First-principles data

[PBEsol] Mn2NdSi2 (#139): cell volume (10 atoms) = 156.8 Å³, volume per atom = 15.68 Å³